Computed values

| Compound | Symmetry | System | Functional | Remark | Result |
|---|---|---|---|---|---|
| HfZrO4 | Pc | La on Hf's site, an ordered alloy | DFT-HSE06 | the host may rearrange around La_Hf(+2); another spin is within 0.1 eV | net spin moment (charge +2) 3 μB |
| 2H-WSe2 | - | (v_Se–v_W) defect complex | DFT-HSE06 | v_Se–v_W(-3) may not be converged | net spin moment (charge -3) 1 μB |
| HfSiO4 | I4_1/amd, no. 141 | (Ti_Hf–v_O) defect complex | DFT-HSE06 | some electrons of Ti_Hf–v_O(-3) may be the host's own | net spin moment (charge -3) 1 μB |
| w-AlN | - | v_N defect | DFT-HSE06 | - | net spin moment (charge +3) 0 μB; net spin moment (charge +2) 1 μB; net spin moment (charge +1) 0 μB; net spin moment (charge 0) 1 μB; net spin moment (charge -2) 1 μB |
| corundum (Al2O3) | - | Cu_i defect | DFT-HSE06 | - | net spin moment (charge +3) 2 μB; net spin moment (charge +2) 1 μB; net spin moment (charge +1) 0 μB |
| α-quartz SiO2 | P3221 | Al on Si's site next to As on Si's site | DFT-HSE06 | - | net spin moment (charge +1) 1 μB; net spin moment (charge 0) 0 μB; net spin moment (charge -2) 0 μB |
| m-ZrO2 | - | (Cl_O–N_O) defect complex | DFT-HSE06 | the host may rearrange around Cl_O–N_O(+2) | net spin moment (charge +2) 0 μB |
| rhombohedral LaAlO3 | R-3c, no. 167 | (Mg_Al–Si_Al) defect complex | DFT-HSE06 | a level of Mg_Al–Si_Al may be missing | net spin moment (charge +2) 2 μB; net spin moment (charge +1) 1 μB; net spin moment (charge 0) 0 μB |
| 4H-SiC | P63mc | O on C's site next to Si on C's site | DFT-HSE06 | - | net spin moment (charge +2) 0 μB; net spin moment (charge 0) 0 μB |
| zinc-blende InP | F-43m, no. 216 | (C_P–v_In) defect complex | DFT-HSE06 | C_P–v_In(+3) can rearrange into a lower defect; C_P–v_In can rearrange into a lower defect | net spin moment (charge +3) 1 μB |
| monoclinic HfO2 | - | (S_O–Si_Hf) defect complex | DFT-HSE06 | the host may rearrange around S_O–Si_Hf(+8); S_O–Si_Hf(+8) may not be converged; a level of S_O–Si_Hf may be missing | net spin moment (charge +8) 0 μB |
| diamond cubic Si | Fd-3m, no. 227 | vanadium interstitial defect | DFT-HSE06 | another spin is within 0.1 eV | net spin moment (charge 0) 5 μB |
| beta-Si3N4 | P63/m | Si on N's site next to Ti on Si's site | DFT-HSE06 | another spin is within 0.1 eV | net spin moment (charge +2) 3 μB |
| rutile SnO2 | - | (N_O–Ta_Sn) defect complex | DFT-HSE06 | N_O–Ta_Sn(+6) may not be converged; the host may rearrange around N_O–Ta_Sn(+6) | net spin moment (charge +6) 0 μB |
| MgO | Fm-3m | B on Mg's site next to Ga on Mg's site | DFT-HSE06 | - | net spin moment (charge +2) 0 μB; net spin moment (charge 0) 0 μB |
| wurtzite GaN | P6_3mc, no. 186 | (C_N–In_Ga) defect complex | DFT-HSE06 | - | net spin moment (charge 0) 1 μB |